Computed values

1. InSb(110) [F-43m]/PbZrO3(100) [Pbam] stack: r²SCAN+rVV10 work of separation 0.380 J/m², shortest distance across 2.18 Å, interface dipole 0.629 eV
2. ThNi2(10-11) [P6/mmm]/MgS(100) [Fm-3m] stack: r²SCAN+rVV10 (remark: this method failed a lab check: work of separation) work of separation 1.02 J/m²
3. CdS(10-10) [P6_3mc]/Mg2Si(110) [Fm-3m] stack: r²SCAN+rVV10 work of separation 0.80 J/m², shortest distance across 2.23 Å, interface dipole 0.96 eV
4. Pd(111) [Fm-3m]/Zr5Al3C(0001) [P6_3/mcm] stack: r²SCAN+rVV10 work of separation 4.77 J/m², shortest distance across 2.35 Å, contact potential 1.09 eV
5. Ac2O3(0001) [P-3m1]/ZnSe(111)B [F-43m] stack, lattice match 2: r²SCAN+rVV10 work of separation 0.854 J/m², shortest distance across 1.87 Å, interface dipole -0.455 eV
6. Al(100) [Fm-3m]/Rb2HgO2(001) [I4/mmm] stack: r²SCAN+rVV10 (remark: this method failed a lab check: work of separation) work of separation 0.268 J/m²
7. TaN(100) [Fm-3m]/C(0001) [P6_3/mmc] stack, lattice match 2: r²SCAN+rVV10 work of separation 0.631 J/m², shortest distance across 2.97 Å, contact potential -1.19 eV
8. In(001) [I4/mmm]/BaNb4O6(001) [P4/mmm] stack: r²SCAN+rVV10 work of separation 0.826 J/m², shortest distance across 2.74 Å, contact potential 0.930 eV
9. RuO2(110) [P4_2/mnm]/Li3Sb(110) [Fm-3m] stack: r²SCAN+rVV10 (remark: this method failed a lab check: work of separation) work of separation 2.49 J/m²
10. YSi2(10-10) [P6/mmm]/ZnTe(100) [F-43m] stack: r²SCAN+rVV10 (remark: this method failed a lab check: work of separation) work of separation 0.49 J/m²
11. ZrC(100) [Fm-3m]/TiN(100) [Fm-3m] stack: r²SCAN+rVV10 work of separation 1.34 J/m², shortest distance across 2.10 Å, contact potential 1.31 eV
12. bilayer InSb2S4Cl: r²SCAN+rVV10 work of separation 0.402 J/m², shear stiffness 17.9 GPa/nm, gap between the layers' outermost nuclei 1.751 Å